Cu1 Ga2 Pd3 in P4/mmm, (110) surface, film thickness 6.6 Å / TM / work function: 4.82 eV
K3La2PaSe6 in C2/m / r2SCAN+rVV10 / formation energy: -1.90 eV/atom
Ti2O(PO4)2 in P-1, Cl on O's site, site 2i at 0.13 0.78 0.98 / r2SCAN with HSE06 band edges (remark: further charges may be stable) / zero phonon line (hole capture at charge 0): 3.54 eV / relaxation energy (hole capture at charge 0): 0.93 eV / mean phonon energy (hole capture at charge 0): 109 meV / lower bound on the Huang Rhys factor (hole capture at charge 0): 8.6 / classical barrier to nonradiative capture (hole capture at charge 0): 1.83 eV / emission peak if radiative (hole capture at charge 0): 2.61 eV
B2 C1 S1 in R3m, (112̄0) surface / r2SCAN+rVV10 / surface energy: 0.97 J/m2
La2 Mn1 S6 Zr1 in P2₁/c / HSE06 / electronic permittivity: 7.20 / refractive index: 2.68 / birefringence: 0.096 / reflectance below the gap: 0.209 / electronic polarisability: 36.5 Å³ per formula unit
Al2 Bi1 Sb1 in I4̄2d / r2SCAN with spin–orbit coupling / valence split off energy: 1.40 eV / valence spin splitting: 0.00 meV / conduction spin splitting: 0.00 meV
Ge2 Si2 Ta1 Ti1 in Amm2 / PBEsol / lowest optical phonon at the zone centre (negative if imaginary): 109.0 cm⁻¹ / electron-phonon coupling constant λ: 0.454 / electrons' mean free path at 300 K: 6.350 nm
Cu1 Nd1 Te2 in P2₁/c / HSE06 (remark: 4f levels left out) / computed band gap: 1.13 eV
Ag2 Rh1 Sr6 in P2₁/c / r²SCAN / elastic constant (C11): 27.7 GPa / elastic constant (C12): 15.4 GPa / elastic constant (C13): 12.5 GPa / elastic constant (C22): 35.4 GPa / elastic constant (C23): 16.2 GPa / elastic constant (C33): 27.3 GPa
Ag2 In2 Mg1 in Pmmn / r²SCAN / nearest neighbours (Ag–In): 2.81 Å / nearest neighbours (Mg–Ag): 2.81 Å
a-Al–N–O (42.9 at.% Al, 14.3 at.% N and 42.9 at.% O), Ni-for-Al substitution, ⟨…⟩ over sites / HSE06 (remark: this method failed its lab check in oxides; a learned potential made the glass; the carrier often lies away from the defect) / transition level above valence band (+1/0): 0.80 eV / transition level below conduction band (+1/0): 3.77 eV
Ga1 Na1 S1 Se1 in I2₁2₁2₁ / r2SCAN+rVV10 / band centre from the valence band top (filled shells, S 3p): -1.96 eV
CaSc2O4 in Fd-3m / TPSS / hole mass (harmonic mean over directions): 1.554 m_e
Au3 Ba6 In1 in P2₁/m / r²SCAN / density: 5.87 g/cm³ / energy above competing phases: 39 meV/atom / cohesive energy: 3.07 eV/atom / states at Fermi level: 0.75 per eV per atom
CoNi2Pt in P4/mmm / r²SCAN / magnetic moment: 1.01 μB/atom
Sr₂P₄O₁₂·6H₂O in P1̄, holes in the valence band / r2SCAN with spin–orbit coupling (remark: The holes are so heavy that they may hop rather than move in bands, which the calculation assumes) / highest power factor over relaxation time (300 K): 3.5 ×10¹⁰ W/(m K² s) / highest power factor over relaxation time (600 K): 3.9 ×10¹⁰ W/(m K² s) / highest power factor over relaxation time (900 K): 4.0 ×10¹⁰ W/(m K² s)
RbCrP2O5S2 in C2 / r²SCAN / quadrupole coupling size (S): 26.1 MHz / highest NQR line (S): 14.1 MHz
Pt9 Ti1 V2 in P4/mmm / r²SCAN / field gradient Vzz (Ti): -0.27 ×10²¹ V/m² / field gradient's asymmetry (Ti): 0.00 / quadrupole coupling size (Ti): 1.61 MHz / highest NQR line (Ti): 0.346 MHz / field gradient Vzz (V): 0.31 ×10²¹ V/m² / field gradient's asymmetry (V): 0.00
1T-PtS₂ / r2SCAN+rVV10 / thermal pressure at 300 K (a): 1.4 MPa/K / thermal pressure at 300 K (b): 1.4 MPa/K / thermal pressure at 300 K (c): 0.77 MPa/K
K2Co2PtO6 in C2/m / r2SCAN+U / energy above hull: 0.0 meV/atom / density: 5.90 g/cm³ / formation energy with spin-orbit coupling: -1.329 eV/atom
Cu6SnWSe7S in R3m / PBEsol / volume: 21.4 Å³/atom
Ba1 O9 Ti4 in Pmmn, (001) surface, 2 O termination above O / r²SCAN / filled surface states above valence top: 0.12 eV / tensile surface stress averaged over directions: 2.4 N/m
Cd1 Ce2 Pt2 in P4/mbm / r²SCAN / log moment slope with log volume: 1.42 / hydrostatic bulk modulus: 82.8 GPa
Ni2 Pd1 Zr2 in P4/mbm / r²SCAN / field gradient Vzz (Zr): -2.31 ×10²¹ V/m² / field gradient's asymmetry (Zr): 0.71 / quadrupole coupling size (Zr): 9.83 MHz / highest NQR line (Zr): 2.73 MHz / field gradient Vzz (Ni): 7.83 ×10²¹ V/m² / field gradient's asymmetry (Ni): 0.16